Calculated properties

- HfZr₃Co₄ (Pmmm): PBEsol (remark: doubtful) magnetic moment 1.43 μB per formula unit
- Sr₂Bi₂O₅ (Pnma): HSE06 net magnetic moment 0.00 μB/formula unit
- CsCu₄S₃ (P4/mmm): optB86b-vdW magnetic moment per formula unit 0.00 μB
- NiIrF₆ (R3̄): r2SCAN+U total magnetic moment 3.00 μB/formula unit
- Ti₆Al₂C (Fm3̄m): BEEF-vdW total spin moment 1.94 μB/formula unit
- UPtIn (P6̄2m): HSE06 (remark: other calculations of this phase find no net moment) net moment per formula unit 2.21 μB
- VFe2BP (Cmcm): PBE (remark: another spin order may be lower) net magnetic moment 2.39 μB per formula unit
- bismuth sulphide (Bi₂S₃) (R3̄m): HSE06+D3 net moment 0.00 μB/formula unit
- MnCo₃ (P4/mmm): LDA magnetic moment per formula unit 7.26 μB
- RbEuBr3 (Pnma): r2SCAN+rVV10 (remark: the magnetic order is undecided) magnetic moment 7.0 μB per formula unit
- Ru₃S₅F₂ (R3̄): r2SCAN+rVV10 (remark: the magnetic order is undecided) magnetic moment per formula unit 0.75 μB
- TaSbO4 (C2/c): r2SCAN net moment 0.00 μB/formula unit
- Ba₂AlSnS₅ (Cmc2₁): r2SCAN+rVV10 magnetic moment 0.00 μB/formula unit
- Fe₆₄SnSi₆₃ (Pm3̄m): r2SCAN magnetic moment per formula unit 0.00 μB
- Ti₄Nb₂Ga₂C₅ (P3̄m1): r2SCAN total magnetic moment per formula unit 0.00 μB
- LaCrF6 (R-3m): r2SCAN+U total spin moment per formula unit 3.00 μB
- BaSiP₂ (I4̄2d): r2SCAN+rVV10 magnetic moment 0.00 μB/formula unit
- BaCoAgIn₂ (I4mm): PBE (remark: doubtful; another spin order may be lower) net magnetic moment 0.72 μB per formula unit
- GdAgTl (P6̄m2): r2SCAN magnetic moment 7.52 μB per formula unit
- Rb2BaNb2O7 (Fmm2): r2SCAN magnetic moment 0.00 μB per formula unit
- MgHfOsSn (F4̄3m): r2SCAN net magnetic moment 0.00 μB per formula unit
- MnCoAl2 (P4/mmm): r2SCAN total magnetic moment 2.53 μB/formula unit
- PbAl₂S₄ (Cccm): r2SCAN+rVV10 net moment 0.00 μB/formula unit
- La₄Ti₃O₈S₄ (C2): HSE06 total magnetic moment 0.00 μB per formula unit